According to PBEsol, Hf3ZrSe8 (Pmm2) has a conventional cell volume of 275.9 Å³, a number of formula units Z of 1 and a volume per atom of 22.99 Å³.
According to MACE-MPA-0+D3(BJ) (machine-learned potential), Bi2SeSCl2 (Pmc2_1, No. 26) (remark: doubtful: it relaxed to a cell whose proportions differ from the given one's by over 8%) has a conventional cell volume of 327.8 Å³ and a number of atoms in the cell of 12.